Simulation summary

With PBE+D3(BJ), we obtain for GaTaS2Se2 (P2/m) a volume of the unit cell of 128.1 Å³ and a number of formula units Z of 1.
With PBEsol, we obtain for tetragonal Be-Co-Ir-Al compound Be8CoIrAl2 (No. 115) a volume of the unit cell of 217.6 Å³ and a number of atoms in the cell of 24.
Calculations on trigonal Mg-La-Pt-Al compound MgLaPt2Al2 (No. 164) with SCAN+rVV10 yield a volume of the unit cell (6 atoms) of 115.7 Å³.
With PET-OMat-S (machine-learned potential), we obtain for Ti3Ru5 (P4/mmm) a volume of the unit cell (8 atoms) of 116.4 Å³.
Calculations on cubic ordered Si0.625Ge0.375 (No. 215) with PBEsol yield a volume of the unit cell (8 atoms) of 167.5 Å³.
With MACE-MPA-0 (machine-learned potential), we obtain for tetragonal Mg-Ga-Pb compound Mg4GaPb (No. 123) a volume of the unit cell (Z = 1) of 150.2 Å³.
With r2SCAN, we obtain for orthorhombic Mn4GeS8 (No. 22) a volume of the unit cell of 1051 Å³ and a number of atoms in the cell of 52.
Calculations on ScZrBi (I4/mmm) with WC yield a volume of the unit cell (12 atoms) of 284.3 Å³.
Calculations on orthorhombic Cd3HgSeS3 (No. 38) with WC yield a volume of the unit cell of 407.0 Å³, a number of atoms in the cell of 16 and a volume per atom of 25.44 Å³.
Calculations on ordered Hf0.5Zr0.5O2 (No. 4) with r2SCAN yield a volume of the unit cell of 135.1 Å³ and a number of atoms in the cell of 12.
With vdW-DF, we obtain for trigonal Ta2Nb4C3N3 (No. 156) a volume of the unit cell of 136.1 Å³ and a number of atoms in the cell of 12.
Calculations on rhombohedral thallium vanadium fluoride (TlVF2) (No. 166) with r²SCAN+U+rVV10 yield a volume of the unit cell (hexagonal axes, Z = 3) of 223.3 Å³ and a volume per atom of 18.61 Å³.
With PET-OMat-S (machine-learned potential), we obtain for tetragonal magnesium gallium telluride (MgGa2Te4) (No. 111) a volume of the unit cell (7 atoms) of 233.1 Å³.
Calculations on solid hydrogen peroxide (H2O2) (P41212) with r2SCAN yield a volume of the unit cell of 121.6 Å³ and a number of formula units Z of 4.
Calculations on Sr3SnSe2S2 (Cm) with r2SCAN yield a volume of the unit cell of 468.3 Å³ and a number of atoms in the cell of 16.
Calculations on cubic In4Si3O12 (No. 220) with PBEsol yield a volume of the unit cell (Z = 4) of 933.2 Å³.
Calculations on hcp nickel (No. 194) with EAM (force field) yield a volume of the unit cell of 21.84 Å³, a number of atoms in the cell of 2 and a volume per atom of 10.92 Å³.
With r²SCAN+rVV10, we obtain for trigonal Cs4Zr12C9O6 (No. 147) a volume of the unit cell of 800.4 Å³, a number of atoms in the cell of 31 and a volume per atom of 25.82 Å³.
With BEEF-vdW, we obtain for monoclinic HfZrPtSe3STe2 (No. 8) a volume of the unit cell (18 atoms) of 495.5 Å³.
Calculations on tetragonal sodium cobalt aluminum telluride (NaCo4Al2Te2) (No. 123) with r2SCAN yield a volume of the unit cell of 152.9 Å³ and a number of atoms in the cell of 9.
Calculations on tetragonal Ag-Co-Al compound Ag2CoAl3 (No. 123) with MS0 yield a volume of the unit cell (6 atoms) of 86.21 Å³.
With r²SCAN+rVV10, we obtain for trigonal hafnium tin tungsten selenide (HfSnWSe6) (No. 162) a volume of the unit cell of 447.5 Å³, a number of atoms in the cell of 18 and a volume per atom of 24.86 Å³.
With PET-OMat-S (machine-learned potential), we obtain for monoclinic La2RhPdB2N2 (No. 5) a volume of the unit cell of 690.4 Å³ and a number of atoms in the cell of 48.
Calculations on NbSiC2 (P3m1) with PBEsol yield a volume of the unit cell of 145.7 Å³, a number of atoms in the cell of 12 and a volume per atom of 12.15 Å³.